First-principles data

- Cu1 S3 Sc1 Sn1 [Cmc2_1]: r2SCAN meta-GGA hole mass (along c) 1.2 m_e, hole mass (along a) 1.5 m_e, hole mass (along b) 2.5 m_e
- C11H15NO [P-1]: r²SCAN+rVV10 hole mass (at 5° from [101]) 5.4 m_e, hole mass (at 32° from the normal to the bc plane) 11 m_e, hole mass (at 7° from the normal to the ac plane) 28 m_e
- Ni1 P1 Se3 [C2/m]: r²SCAN+rVV10 hole mass (at 36° from the normal to the bc plane) 1.1 m_e, hole mass (along b) 1.2 m_e, hole mass (at 36° from c) 4.2 m_e
- LiSrGaN2 [C2/m]: r2SCAN meta-GGA hole mass (along b) 1.4 m_e, hole mass (at 29° from [10−1]) 2.0 m_e, hole mass (at 9° from [101]) 3.5 m_e
- Ba2AmWO6 [C2/m]: r²SCAN+U hole mass (normal to the ab plane) 1.9 m_e, hole mass (along b) 5.3 m_e
- MgSn2O2(PO4)2 [Fdd2]: r2SCAN meta-GGA hole mass (along b) 9.4 m_e, hole mass (along c) 12 m_e, hole mass (along a) 41 m_e
- As6 Er2 Sr3 U1 [C2/m]: r²SCAN+rVV10 hole mass (at 15° from the normal to the bc plane) 0.80 m_e, hole mass (at 15° from c) 2.0 m_e, hole mass (along b) 2.4 m_e
- F5 Mn1 Zn1 [P2_1/c]: r²SCAN+U hole mass (along b) 18 m_e, hole mass (at 6° from the normal to the ab plane) 29 m_e
- Ba4 F10 Na1 [C2/m]: r2SCAN meta-GGA hole mass (along a) 9.9 m_e, hole mass (along b) 10 m_e
- Ba1 In1 La1 O4 [P2_1/c]: r2SCAN meta-GGA hole mass (at 2° from c) 0.82 m_e, hole mass (along b) 4.1 m_e, hole mass (at 2° from the normal to the bc plane) 5.9 m_e
- Sr2BiInSe5 [Cmc21]: r²SCAN+rVV10 hole mass (along a) 0.45 m_e, hole mass (along c) 0.49 m_e, hole mass (along b) 3.3 m_e
- In2 O7 Te2 [C2/c]: r2SCAN meta-GGA hole mass (along b) 1.9 m_e, hole mass (at 7° from a) 2.0 m_e, hole mass (at 7° from the normal to the ab plane) 3.3 m_e
- Ra3As2S8 [P-3m1]: r²SCAN+rVV10 hole mass (in the ab plane) 0.61 m_e
- ordered Cs0.8K0.2I [I4/mmm]: r²SCAN+rVV10 hole mass (in the ab plane) 4.3 m_e, hole mass (along c) 3.6 m_e
- Cs1 Fe1 I4 [P2_1/c]: r²SCAN+U+rVV10 hole mass (along c) 0.91 m_e, hole mass (normal to the bc plane) 15 m_e, hole mass (along b) 23 m_e
- Cu2 La2 O6 Sr1 [I4/mmm]: r2SCAN meta-GGA hole mass (in the ab plane) 0.40 m_e